DFT results

With DFT-r2SCAN, we obtain for AlZnCo2 (P4/mmm, No. 123) (remark: The state that began with all its spins parallel has lost its moments, and lies 13 meV per spin above this order in r2SCAN, which is far less than parallel spins do in the model. So its spins don't follow the model, and none of these values can be relied on) a ⟨μ_spin(Co)⟩ including induced moments of 0.61 μB.
Calculations on CoMgY (Cmcm, No. 63) with DFT-r2SCAN yield a ⟨μ_spin(Co)⟩ including induced moments of 0.84 μB.
Calculations on Ag2FeSiS4 (Pc) with DFT-r2SCAN yield a ⟨μ_spin(Fe)⟩ including induced moments of 4 μB.
Calculations on OsPbF6 (P-1, No. 2) with DFT-r2SCAN yield a ⟨μ_spin(Os)⟩ including induced moments of 2 μB.
With DFT-r2SCAN, we obtain for Y2FeAl4Ge2 (I4/mmm) a ⟨μ_spin(Fe)⟩ including induced moments of 0.76 μB.
With r²SCAN+U+rVV10, we obtain for RbPbVBr6 (C2) a ⟨μ_spin(V)⟩ including induced moments of 2 μB.
Calculations on VSn2CsBr8 (P-1, No. 2) with r²SCAN+U+rVV10 yield a ⟨μ_spin(V)⟩ including induced moments of 2 μB.
With DFT-r2SCAN, we obtain for Ga3MnTi4 (Pmm2, No. 25) a ⟨μ_spin(Mn)⟩ including induced moments of 1.77 μB.